DFT results

Calculations on Sr2CaWN4 (Pmn21) with r2SCAN yield an electron Fröhlich coupling constant of 2.42, an electron polaron binding energy of 136 meV, an electron polaron mass of 2.6 m₀, a hole–LO-phonon Fröhlich coupling α_h of 2.58, a hole polaron binding energy of 144 meV and a m_pol (holes) of 2.9 m₀.
With r2SCAN+rVV10 and r2SCAN, we obtain for HfS2 (hafnium sulfide) (R-3m) an electron Fröhlich coupling constant of 1.49, an electron polaron binding energy of 54 meV, an electron polaron mass of 0.79 m₀, a hole–LO-phonon Fröhlich coupling α_h of 1.81, a hole polaron binding energy of 68 meV and a m_pol (holes) of 1.4 m₀.